r2SCAN meta-GGA run on ZnGaAlO4 (space group Imma) finished: heat capacity Cv at 50 K = 9.8 J/(mol K), heat capacity Cv at 100 K = 37.8 J/(mol K), heat capacity Cv at 200 K = 91.7 J/(mol K), heat capacity Cv at 298 K = 124.6 J/(mol K), heat capacity Cv at 600 K = 158.9 J/(mol K), heat capacity Cv at 1000 K = 168.7 J/(mol K)
PBEsol+DMFT run on trigonal Ir3RhCo6 (space group P3m1) finished: electronic specific heat coefficient = 126.1 mJ/(mol K²)
r2SCAN meta-GGA run on rhombohedral NiAl (space group R-3) finished: energy above hull (E_hull) = 42 meV/atom, cohesive energy (E_coh) = 4.76 eV atom⁻¹, DOS(EF) = 0.28 per eV per atom, bare electronic specific heat coefficient γ = 1.32 mJ/(mol K²), ρ_calc = 5.97 g/cm^3 [experimental value: NiAl (B2, Pm-3m): density 5.98 g/cm³]
r2SCAN meta-GGA run on monoclinic Li9Al4 (space group C2/m) finished: energy above hull (E_hull) = 0.0 meV/atom, cohesive energy (E_coh) = 2.35 eV atom⁻¹, DOS(EF) = 0.21 per eV per atom, bare electronic specific heat coefficient γ = 6.6 mJ/(mol K²), ρ_calc = 1.30 g/cm^3